DFT results

compound  space group  theory  result
Ag2 Au9 Cu1  Cmmm  r2SCAN  unit-cell volume (Z = 2) 408.5 Å³; volume per atom 17.02 Å³
LaPo  Fm-3m  r2SCAN  cell volume V 293.7 Å³; number of atoms in the cell 8; volume per atom 36.71 Å³
LiAgS  Fddd  r²SCAN+rVV10  conventional cell volume (48 atoms) 830.9 Å³; volume per atom 17.31 Å³
half-Heusler LaPtBi  -  r2SCAN  volume of the conventional unit cell (Z = 4) 334.0 Å³; volume per atom 27.83 Å³
Ni1 Si1 Ta1  F-43m  PBEsol  unit-cell volume (Z = 4) 176.6 Å³
S2 Se2 Sn7 Te3  C2/m  r2SCAN  cell volume V 804.2 Å³; number of formula units Z 2; volume per atom 28.72 Å³
Cd5 Hg1 Se6  Cm  SevenNet-l3i5+D3(BJ) (machine-learned potential)  cell volume V 694.2 Å³; number of atoms in the cell 24
Ag1 F6 K1 Na1 Rb1  F-43m  r2SCAN  unit cell volume (Z = 4) 623.5 Å³; volume per atom 15.59 Å³
Bi2 La1 Rh2  P4/nmm  r2SCAN  unit cell volume (10 atoms) 236.3 Å³
Cr1 Ir6 W1  P4/mmm  r2SCAN  unit cell volume 114.1 Å³; number of atoms in the cell 8
HfSi2N4  P21/m  PBEsol  volume of the unit cell 171.1 Å³; number of atoms in the cell 14
C26H16S2  P2_1/c  rVV10  volume of the conventional unit cell (88 atoms) 887.9 Å³; volume per atom 10.09 Å³